Simulation summary

- V4Co4Si3Ge (P-43m): r²SCAN unit cell volume 157.7 Å³, number of atoms in the cell 12, volume per atom 13.14 Å³
- WVN2 (P-6m2): GGA-PBEsol unit cell volume (Z = 1) 37.05 Å³
- Ta3Ru (Cmcm): PET-OMat-S (machine-learned potential) unit cell volume 271.7 Å³, number of atoms in the cell 16
- Ag5Li3 (P4/mmm): GGA-PBEsol cell volume V 135.7 Å³, number of atoms in the cell 8
- Ba3Zn2Sb4 (C2/m): r²SCAN volume of the conventional unit cell 607.4 Å³, number of atoms in the cell 18
- MgZn2O3 (I-4m2): GGA-PBEsol unit cell volume (12 atoms) 142.2 Å³
- WMg6 (Fm-3m): HSE06 cell volume (Z = 4) 606.9 Å³
- ordered HgSe0.2Te0.8 (Imm2): SCAN+rVV10 volume of the unit cell (20 atoms) 654.6 Å³
- BeSiAs2 (Pmc21): r²SCAN+rVV10 unit cell volume 150.2 Å³, number of formula units Z 2, volume per atom 18.77 Å³
- FeCoSi4 (P4/mmm): MACE-MPA-0 (machine-learned potential) unit-cell volume 77.92 Å³, number of formula units Z 1
- RuV2O5 (P2/c): HSE06 cell volume V (32 atoms) 329.9 Å³
- PuRu2Si2 (I4/mmm): r²SCAN cell volume (Z = 2) 168.6 Å³, volume per atom 16.86 Å³